Computed values

formula & space group & functional & mean net atomic charge of Mg from Bader analysis [e] & mean net atomic charge of Cu from Bader analysis [e] & mean net atomic charge of Si from Bader analysis [e] \\
\hline
MgCu$_{14}$Si (magnesium copper silicide) & Amm2 & r2SCAN & 1.59 & -0.09 & -0.30 \\